First-principles data

PBEsol gives cubic Ta3SiC4 (space group P-43m) a cell volume (8 atoms) of 104.1 Å³. PBEsol predicts that rhombohedral LiZnSeCl (space group R3m) has a unit cell volume (hexagonal axes) of 263.4 Å³ and a number of atoms in the cell of 12. MACE-MPA-0 (machine-learned potential) predicts that monoclinic ordered PtPdGe0.5Si1.5 (space group Pm) has a volume of the unit cell of 123.0 Å³, a number of atoms in the cell of 8 and a volume per atom of 15.37 Å³. r2SCAN+D3(BJ) gives chalcopyrite ZnSnN2 (space group I-42d) a unit-cell volume (16 atoms) of 213.4 Å³. PBEsol gives tetragonal SrZrCo2 (space group P4/mmm) a unit cell volume of 72.40 Å³ and a number of formula units Z of 1. vdW-DF2 predicts that tetragonal Al4PSb3 (space group I-42m) has a unit cell volume of 465.8 Å³, a number of formula units Z of 2 and a volume per atom of 29.11 Å³. PBE predicts that rhombohedral PbFe2ZrO6 (space group R3) has a cell volume V (hexagonal axes, Z = 3) of 368.6 Å³ and a volume per atom of 12.29 Å³. PET-OMAD-S (machine-learned potential) predicts that vacancy-ordered double perovskite rubidium hexachloropalladate (space group Fm-3m) has a conventional cell volume (Z = 4) of 959.4 Å³. PET-OMat-S (machine-learned potential) gives Sc2AsTe (space group P63/mmc) a unit-cell volume of 183.9 Å³, a number of formula units Z of 2 and a volume per atom of 22.99 Å³. PBEsol gives tetragonal NiPtPd4Au2 (space group I4/mmm) a unit cell volume of 236.0 Å³ and a number of atoms in the cell of 16. HSEsol predicts that tetragonal CdPbS2 (space group P4/mmm) has a unit cell volume (Z = 1) of 90.75 Å³ and a volume per atom of 22.69 Å³. PET-OMAD-S (machine-learned potential) gives InAlN2 (space group Pna21) a volume of the unit cell (16 atoms) of 203.8 Å³. MACE-MPA-0 (machine-learned potential) predicts that Rb4CuAu3O8 (space group Cm) has a unit cell volume of 719.3 Å³ and a number of atoms in the cell of 32. PBEsol gives monoclinic ordered In0.75Al0.25As0.5Sb0.25P0.25 (space group Cm) a unit cell volume (16 atoms) of 439.9 Å³. MACE-MPA-0+D3(BJ) (machine-learned potential) gives tetragonal NaLuO2 (space group I41/amd) a volume of the unit cell of 201.4 Å³, a number of atoms in the cell of 16 and a volume per atom of 12.58 Å³. LDA+U gives α-quartz germanium oxide (space group P3221) a unit cell volume (Z = 3) of 113.9 Å³.